DFT results

Within a model fitted to full electron-phonon transport (PBEsol, on bands fitted to HSE06's, with spin-orbit coupling), defect chalcopyrite CdIn₂Te₄ is found to have a maximum n-type power factor (direction-averaged, from a model fitted to full matrix elements) of 9.9 μW/(cm K²).